Computed values

## Y2GaAlC in P4/mmm
r2SCAN results
conventional cell volume (Z = 1): 96.40 Å³

## monoclinic Ge2NRu2Sr2 in C2/m
r2SCAN results
cell volume (14 atoms): 282.1 Å³

## orthorhombic AgCu3O2 in Cmce
MACE-MPA-0+D3(BJ) (machine-learned potential) results
unit cell volume: 334.2 Å³
number of atoms in the cell: 24

## monoclinic Al2O9Ti3 in C2/c
r2SCAN results
conventional cell volume (Z = 4): 546.0 Å³

## chalcopyrite AgAlS2
r2SCAN results
cell volume (16 atoms): 338.6 Å³

## trigonal As2Si in P-3m1
r2SCAN+rVV10 results
volume of the unit cell: 54.48 Å³
number of formula units Z: 1
volume per atom: 18.16 Å³

## tetragonal Pb2SnTe4Zn in P4/mmm
r2SCAN results
cell volume V (Z = 1): 254.7 Å³

## rocksalt CSi
SCAN results
conventional cell volume (Z = 4): 65.60 Å³

## monoclinic GeIr2Mg2 in C2/c
r2SCAN results
unit cell volume: 352.6 Å³
number of atoms in the cell: 20
volume per atom: 17.63 Å³

## Li2PdAs in Fm-3m
r2SCAN results
cell volume V (Z = 4): 217.6 Å³

## monoclinic BiO4V in P21/c
r2SCAN+U results
volume of the conventional unit cell: 342.5 Å³
number of atoms in the cell: 24

## NiZrO3 in R-3
r2SCAN+U results
unit cell volume (hexagonal axes): 343.2 Å³
number of formula units Z: 6

## orthorhombic AlCuSSe in I212121
r2SCAN+rVV10 results
unit cell volume: 315.4 Å³
number of formula units Z: 4

## FePd2Zn in P4/mmm
SevenNet-l3i5 (machine-learned potential) results
unit-cell volume (Z = 1): 56.97 Å³

## rhombohedral CdSe in R3m
PBEsol results
cell volume (hexagonal axes, Z = 15): 844.0 Å³

## KRuPb2O6 in P21/c
MACE-MPA-0 (machine-learned potential) results
remark: doubtful
unit cell volume: 311.3 Å³
number of atoms in the cell: 20

## orthorhombic In2LaNi in Cmcm
PBE results
conventional cell volume (Z = 8): 756.2 Å³

## orthorhombic Cu2Fe4NiPt in Amm2
PBEsol results
volume of the conventional unit cell: 188.3 Å³
number of formula units Z: 2

## orthorhombic AlLiO2 in Pnma
r2SCAN+rVV10 results
unit cell volume: 122.7 Å³
number of atoms in the cell: 16

## rhombohedral As2Ga4PSb in R3m
HSE06 results
unit cell volume (hexagonal axes, 24 atoms): 569.1 Å³

## tetragonal MgPt6Ti in P4/mmm
r2SCAN+SOC results
volume of the conventional unit cell (8 atoms): 120.2 Å³
volume per atom: 15.02 Å³

## monoclinic O4Sr in C2/c
HSE06 results
cell volume: 256.9 Å³
number of formula units Z: 4

## cubic Ne in Im-3m
r2SCAN+D3(BJ) results
remark: doubtful: two programs disagree under rVV10
unit-cell volume: 35.36 Å³
number of atoms in the cell: 2

## tetragonal Cu8Pt in I4/mmm
PET-MAD-S 1.6 (machine-learned potential) results
volume of the conventional unit cell (Z = 2): 215.8 Å³